Simulation summary

Ce₃InC (Pm3̄m) by r2SCAN -> d(log moment)/d(log volume) 1.18
Ag₂HgSnTe₂S₂ (C2) by r²SCAN+rVV10 -> B0 43 GPa
AuGaSi (C2/m) by r2SCAN -> ħω_p (intraband, unscreened) 5.20 eV, lowest of the three principal unscreened plasma energies 4.21 eV, lowest plasmon energy 13.33 eV, LSPR quality factor −ε′/ε″ (λ = 633 nm) 0.10, solar energy absorption of an opaque layer 38 %, T_lum (film thickness 10 nm) 17 %
CsCuHfTe2Se (P21/m) by r²SCAN+rVV10 -> E above hull 0.0 meV atom⁻¹, E_coh 4.30 eV/atom, density ρ 6.51 g/cm3, formation energy with SOC -1.072 eV/atom